Computed values

[DFT (r2SCAN)] rhombohedral Na4Pm3PuS8 (No. 166): distance between the nearest plutonium and sulfur atoms = 2.81 Å, distance between the nearest promethium and sulfur atoms = 2.83 Å, distance between the nearest sodium and sulfur atoms = 2.94 Å
[DFT (r2SCAN)] tetragonal CaPtGa5 (No. 123): Fermi-level density of states g(E_F) in the presence of SOC = 0.27 per eV per atom
[evGW0@r²SCAN] BeCdSiO4 (I-4), on the lattice of BeCdGeO4: computed E_gap = 5.30 eV
[r²SCAN+rVV10] triclinic C14H18Cl2N2Pd (No. 2): average electron effective mass = 11.00 m₀
[DFT (r2SCAN)] tetragonal Mg2ZnN2 (No. 139): highest lattice vibrational frequency = 823 cm⁻¹, maximum longitudinal phonon frequency at the Gamma point = 823 cm⁻¹, mean vibrational frequency = 351 cm⁻¹, Debye temperature from the mean lattice vibrational frequency = 673 K, max. phononic bandgap width = 101 cm⁻¹, ZPE = 65.3 meV atom⁻¹
[r²SCAN+U+rVV10] rhombohedral Mn3WO6 (No. 148) (remark: the magnetic order is undecided): net spin moment = 0.00 Bohr magnetons per atom
[DFT (r2SCAN)] tetragonal Y4PSe3 (No. 139): V_zz(P) = -2.13 ×10²¹ V/m², EFG asymmetry parameter η at the P site = 0.00
[r²SCAN+rVV10] tetragonal Ba3Mn2S6 (No. 139): 1D u_rms(Ba) at 0 K = 0.040 Å, 1D u_rms(Mn) at 0 K = 0.045 Å, 1D u_rms(S) at 0 K = 0.057 Å